Calculated properties

Co4 Sn1 U1 in F-43m, #216 by r²SCAN → near-Fermi-level density of states (DOS, window half-width ≈ 0.2 eV) 1.085 states/eV per atom
Hg1 P2 in P-3m1, #164 by MS2 → near-Fermi-level density of states (DOS, window half-width ≈ 0.2 eV) 0.027 states/eV per atom
W2Al in P-3m1, (11-20) surface, 6.6 Å film by HSE06 → near-Fermi-level density of states (DOS, window half-width ≈ 0.2 eV) 0.329 states/eV per atom
In1 Mn1 in P6/mmm, #191, uniaxial strain ∥ [11-20]: +2%, transverse dimensions constant by LDA → near-Fermi-level density of states (DOS, window half-width ≈ 0.2 eV) 1.252 states/eV per atom, spin polarisation near the Fermi level -54.52 %, largest on-site spin moment 3.312 μB
Hf6PtP2 in P-62m, (10-10) surface, 19.0 Å film by PBEsol → near-Fermi-level density of states (DOS, window half-width ≈ 0.2 eV) 0.777 states/eV per atom
As4 Ga1 N1 Sb4 in I-4, #82 by HSE06 → near-Fermi-level density of states (DOS, window half-width ≈ 0.2 eV) 0.047 states/eV per atom
B19 TiPt, +4.5% [001] uniaxial strain by vdW-DF3-opt1 → near-Fermi-level density of states (DOS, window half-width ≈ 0.2 eV) 0.981 states/eV per atom, average Fermi velocity 3.373 10⁵ m/s, total energy per atom referenced to zero strain 22.19 meV atom⁻¹, uniaxial normal stress (compression negative) 9.883 GPa
HfPdAgAl in F-43m by r²SCAN → near-Fermi-level density of states (DOS, window half-width ≈ 0.2 eV) 0.364 states/eV per atom, average Fermi velocity 5.538 10⁵ m/s, direction-averaged Drude plasma frequency 4.289 eV, directionally averaged resistivity–mean free path product 15.84 10⁻¹⁶ Ω m²
C4 Hf1 Mo1 Si2 in P3m1, #156 by LDA → near-Fermi-level density of states (DOS, window half-width ≈ 0.2 eV) 0.289 states/eV per atom
Au4 Zn1 in I4/mmm, #139 by r²SCAN → near-Fermi-level density of states (DOS, window half-width ≈ 0.2 eV) 0.264 states/eV per atom, direction-averaged Drude plasma frequency 8.414 eV, ωp (basal plane) 8.521 eV, Drude plasma energy ħω_p along the c axis 8.194 eV, directionally averaged resistivity–mean free path product 9.093 10⁻¹⁶ Ω m², resistivity–mean free path product in the basal plane 8.645 10⁻¹⁶ Ω m²
Au3 Pd1 in I4/mmm, #139 by LDA → near-Fermi-level density of states (DOS, window half-width ≈ 0.2 eV) 0.324 states/eV per atom
MnPdN2 in I-42d, -3.6% uniaxial strain along [100], other dimensions held by PBEsol → near-Fermi-level density of states (DOS, window half-width ≈ 0.2 eV) 0.669 states/eV per atom, total energy per atom referenced to zero strain 12.38 meV atom⁻¹, uniaxial normal stress (compression negative) -10.40 GPa